First-principles data

compound, symmetry, theory, result, experiment
Tl2Co(SO4)2·6H2O, P21/c, r2SCAN+U shifted to the HSE06 gap, refractive index at long wavelengths 1.64; electronic permittivity 2.68; refractive index at 589 nm 1.66; birefringence at long wavelengths 0.011; birefringence at 589 nm 0.012; Abbe number 49, "refractive index = 1.6238 (at 589 nm, greatest principal value), size of the birefringence = 0.0229 (monoclinic Tutton's salt, single crystal, at 589 nm)"
CKLiMnO7P, No. 4, r2SCAN+U shifted to the HSE06 gap, refractive index at long wavelengths 1.63; electronic permittivity 2.66; refractive index at 589 nm 1.66; birefringence at long wavelengths 0.118; birefringence at 589 nm 0.140; Abbe number 25, -
silver platinum fluoride Ag2PtF6, No. 136, r2SCAN shifted to the HSE06 gap, refractive index at long wavelengths 1.85; electronic permittivity 3.43; refractive index at 589 nm 1.95; birefringence at long wavelengths 0.023; birefringence at 589 nm 0.044; Abbe number 10, -
AsF6Tl, No. 148, r2SCAN shifted to the HSE06 gap, refractive index at long wavelengths 1.58; electronic permittivity 2.48; refractive index at 589 nm 1.59; birefringence at long wavelengths 0.009; birefringence at 589 nm 0.010; Abbe number 50, -
SbPO4, Pnma, r2SCAN+rVV10 shifted to the HSE06 gap, refractive index at long wavelengths 1.88; electronic permittivity 3.54; refractive index at 589 nm 1.92; birefringence at long wavelengths 0.100; birefringence at 589 nm 0.114; Abbe number 34, -
CsF11Sb2, No. 14, r2SCAN shifted to the HSE06 gap, refractive index at long wavelengths 1.43; electronic permittivity 2.04; refractive index at 589 nm 1.44; birefringence at long wavelengths 0.004; birefringence at 589 nm 0.004; Abbe number 81, -
thallium cadmium hafnium fluoride TlCdHfF7, No. 63, r2SCAN shifted to the HSE06 gap, refractive index at long wavelengths 1.62; electronic permittivity 2.61; refractive index at 589 nm 1.63; birefringence at long wavelengths 0.008; birefringence at 589 nm 0.010; Abbe number 51, -
vanadium telluride VTe4, No. 124, r2SCAN+rVV10 shifted to the HSE06 gap, refractive index at long wavelengths 5.55; electronic permittivity 30.8; refractive index at 589 nm 4.83; birefringence at long wavelengths 2.709; birefringence at 589 nm 1.372; onset of direct absorption at 1 per μm 0.64 eV, -
Br4ClFr5, No. 71, r2SCAN+rVV10 shifted to the HSE06 gap, refractive index at long wavelengths 1.65; electronic permittivity 2.71; refractive index at 589 nm 1.67; birefringence at long wavelengths 0.001; birefringence at 589 nm 0.001; Abbe number 38, -
sodium lanthanum scandium selenide Na4LaSc3Se8, No. 166, r2SCAN shifted to the HSE06 gap, refractive index at long wavelengths 2.45; electronic permittivity 6.01; refractive index at 589 nm 2.67; birefringence at long wavelengths 0.183; birefringence at 589 nm 0.276; onset of direct absorption at 1 per μm 3.03 eV, -
La2CuCoO6, R-3, r2SCAN+U shifted to the HSE06 gap, refractive index at long wavelengths 2.86; electronic permittivity 8.19; refractive index at 589 nm 4.23; birefringence at long wavelengths 0.019; birefringence at 589 nm 0.125; onset of direct absorption at 1 per μm 2.12 eV, -
C22H28Cl6O9, No. 160, r2SCAN+rVV10 shifted to the HSE06 gap, refractive index at long wavelengths 1.64; electronic permittivity 2.68; refractive index at 589 nm 1.65; birefringence at long wavelengths 0.034; birefringence at 589 nm 0.038; Abbe number 53, -
HoNO4, No. 54, r2SCAN+rVV10 shifted to the HSE06 gap, refractive index at long wavelengths 1.85; electronic permittivity 3.42; refractive index at 589 nm 1.88; birefringence at long wavelengths 0.146; birefringence at 589 nm 0.161; Abbe number 38, -
LaCeBr5, P21/m, r2SCAN+U shifted to the HSE06 gap, refractive index at long wavelengths 2.25; electronic permittivity 5.05; refractive index at 589 nm 1.96; birefringence at long wavelengths 0.368; birefringence at 589 nm 1.279; onset of direct absorption at 1 per μm 1.35 eV, -
BaBiIO2, No. 63, r2SCAN shifted to the HSE06 gap, refractive index at long wavelengths 2.09; electronic permittivity 4.37; refractive index at 589 nm 2.16; birefringence at long wavelengths 0.102; birefringence at 589 nm 0.111; Abbe number 22, -
FeH5NO10P3, No. 15, r2SCAN+U shifted to the HSE06 gap, refractive index at long wavelengths 1.60; electronic permittivity 2.55; refractive index at 589 nm 1.62; birefringence at long wavelengths 0.051; birefringence at 589 nm 0.059; Abbe number 35, -